Within MACE-MPA-0 (machine-learned potential), tetragonal PrCoGe3 in I4mm, no. 107 is found to have a volume of the conventional unit cell of 186.0 Å³ and a number of formula units Z of 2.
Cs2PtC6N6 in P-31m was studied in r2SCAN, where its unit cell volume (15 atoms) equals 392.3 Å³.
Within PBEsol, BaNaBiTe3 in P21/m is found to have a unit cell volume of 402.7 Å³ and a number of atoms in the cell of 12.
cubic TiPtCu4 in F-43m, no. 216 was studied in PET-MAD-S 1.6 (machine-learned potential), where its cell volume equals 304.3 Å³, its number of formula units Z equals 4 and its volume per atom equals 12.68 Å³.
hexagonal TiMoCo6 in P-6m2, no. 187 was studied in EAM (force field), where its unit cell volume (Z = 1) equals 99.04 Å³ and its volume per atom equals 12.38 Å³.
Within mBEEF, tetragonal La2CuO2 in I4/mmm, no. 139 is found to have a unit cell volume of 213.9 Å³ and a number of atoms in the cell of 10.
MoFe3 in I4/mmm was studied in r2SCAN (remark: doubtful: it relaxed to a cell whose proportions differ from the given one's by over 8%), where its unit cell volume equals 100.8 Å³ and its number of formula units Z equals 2.
Within r2SCAN, hexagonal YCuSn in P63/mmc, no. 194 is found to have a cell volume of 260.2 Å³ and a number of atoms in the cell of 12.
Within HSE06, GaB3N3As in P3m1 is found to have a unit cell volume (8 atoms) of 72.68 Å³.
Within PBEsol, monoclinic TaNb3As2P2 in Cm, no. 8 is found to have a volume of the unit cell of 261.0 Å³, a number of formula units Z of 2 and a volume per atom of 16.31 Å³.
SnGeO2 in P4mm was studied in rev-vdW-DF2, where its volume of the conventional unit cell (4 atoms) equals 64.01 Å³.
Within PBEsol, trigonal SnSi3 in P-3m1, no. 164 is found to have a volume of the conventional unit cell of 186.1 Å³ and a number of formula units Z of 2.
hexagonal Ca2H3PO6 in P-62m, no. 189 was studied in r2SCAN+D3(BJ)-ATM, where its unit cell volume equals 123.5 Å³ and its number of formula units Z equals 1.
Within MACE-MPA-0 (machine-learned potential), Ni3S2 in R32 is found to have a conventional cell volume (hexagonal axes) of 201.3 Å³, a number of formula units Z of 3 and a volume per atom of 13.42 Å³.
NiAuCd2 in R3m was studied in HISS, where its volume of the unit cell (hexagonal axes, Z = 3) equals 208.9 Å³ and its volume per atom equals 17.41 Å³.
Within PET-MAD-S 1.6 (machine-learned potential), tetragonal Ag2Cu in P4/nmm, no. 129 is found to have a cell volume of 92.40 Å³, a number of atoms in the cell of 6 and a volume per atom of 15.40 Å³.
Within rVV10, triclinic C16H12O2Se9 in P-1, no. 2 is found to have a volume of the conventional unit cell (78 atoms) of 1086 Å³.
Within r2SCAN, Sb3AsTe6 in P21/m is found to have a volume of the unit cell of 706.8 Å³ and a number of atoms in the cell of 20.
Within r2SCAN, FeNi3Si2 in Pmc21 is found to have a unit cell volume (12 atoms) of 129.7 Å³ and a volume per atom of 10.81 Å³.
Within PET-OMat-S+D3(BJ) (machine-learned potential), trigonal ZrMo2O8 in P-3m1, no. 164 is found to have a volume of the conventional unit cell of 182.6 Å³, a number of formula units Z of 1 and a volume per atom of 16.60 Å³.
monoclinic MgAlSbTe in Cm, no. 8 was studied in SCAN+rVV10, where its volume of the conventional unit cell equals 249.5 Å³, its number of formula units Z equals 2 and its volume per atom equals 31.18 Å³.
Within r2SCAN, tetragonal CuGa5Te8 in P-42m, no. 111 is found to have a unit cell volume (14 atoms) of 425.7 Å³.
orthorhombic SnAs3 in Pmm2, no. 25 was studied in PET-MAD-S 1.6 (machine-learned potential), where its conventional cell volume equals 92.86 Å³ and its number of formula units Z equals 1.
orthorhombic CuAu6Al in Cmmm, no. 65 was studied in r2SCAN, where its cell volume equals 264.6 Å³ and its number of atoms in the cell equals 16.